Compound; Symmetry; Method; Remark; E_f [eV/atom]
W3VSi8; P2/m; LDA; doubtful: it includes the strain energy of another functional's geometry; -0.48